r2SCAN run on IrP2O5 in P-1 finished: theoretical band gap = 1.63 eV
r2SCAN+rVV10 run on P-43m Cu3NbSe4(110) on C2/c ZrMo2O8(001) finished: shortest distance across = 1.89 Å
HSE06 run on Cu2NiSnS4 in P1 finished: theoretical band gap = 1.01 eV [expt.: Cu2NiSnS4 (phase not stated): optical gap = 1.35 eV (direct, Cu-rich and Ni-poor film, Tauc plot)]
r2SCAN run on Cu3Al2 in R-3m, #166 finished: states at the Fermi level per eV per atom of its element (Cu 3d) = 0.048, states at the Fermi level per eV per atom of its element (Al 3p) = 0.22
r2SCAN run on La2RhAu3Zn4 in P-4m2 finished: wavelength (dip in reflectance) = 510 nm, reflectance (dip in reflectance) = 53 %
r2SCAN run on AmTa2O7 in C2/m, #12 finished: electron density of states mass = 7.4 m_e, effective density of conduction states at 300 K = 5e+20 per cm³, distance to the next conduction band of its spin = 0.01 eV, distance to the conduction bottom of the other spin = 2.17 eV, hole mass = 9.4 m_e, hole density of states mass = 4.9 m_e
r2SCAN+rVV10 run on C32H36Al2Cl2CrN2S2 in P-1, #2 finished: electrons per atom (filled shells, Al 3p) = 1.0, band centre from the valence band top (filled shells, Al 3p) = -3.29 eV, electrons per atom (filled shells, C 2p) = 2.9, band centre from the valence band top (filled shells, C 2p) = -4.74 eV, electrons per atom (filled shells, S 3p) = 3.9, band centre from the valence band top (filled shells, S 3p) = -3.33 eV
r2SCAN run on ordered SrAu3In0.5Ga0.5 in C2/m, #12 finished: field gradient Vzz (Sr) = 1.06 ×10²¹ V/m², field gradient's asymmetry (Sr) = 0.70, quadrupole coupling size (Sr) = 7.82 MHz, highest NQR line (Sr) = 1.25 MHz, field gradient Vzz (In) = 7.89 ×10²¹ V/m², field gradient's asymmetry (In) = 0.91
BLYP+D3(BJ) run on Ag2CdGeTe2Se2 in C2, #5 finished: volume = 28.0 Å³/atom
r2SCAN+SOC run on AcCoN3 in C2/m finished: valence spin splitting = 0.00 meV, valence spin splitting coefficient α = 0.00 eV Å, conduction spin splitting = 0.00 meV, conduction spin splitting coefficient α = 0.00 eV Å
r2SCAN run on Li2Pd2H3 in Cmmm, #65 finished: formation energy = -0.39 eV/atom
r2SCAN run on MgNiGa6 in R-3m, #166 finished: absorption of a small sphere in water (400 to 700 nm) = 8.8 μm²/μm³, absorption of a small sphere in water (700 to 1350 nm) = 2.4 μm²/μm³
r2SCAN run on YHf2N3 in P-3m1, #164 finished: shear modulus = 170 GPa, Young's modulus = 412 GPa
r2SCAN+rVV10 with HSE06 band edges run on CdGaSbSe in R3m, #160, H in an interstitial position, at the defect's most favorable μ limit finished: formation energy with Fermi level in mid gap = 1.73 eV
HSE06 run on barium thioaluminate in I422, #97 finished: lattice constant a = 7.821 Å, lattice constant c = 5.900 Å, density = 2.941 g/cm³, mean distance to the nearest neighbour = 2.408 Å, shortest distance between two atoms = 2.259 Å
HSE06 run on La2PoO2 in I4/mmm finished: theoretical least direct gap = 2.59 eV, theoretical band gap with spin-orbit coupling = 1.73 eV, theoretical least direct gap with spin-orbit coupling = 1.85 eV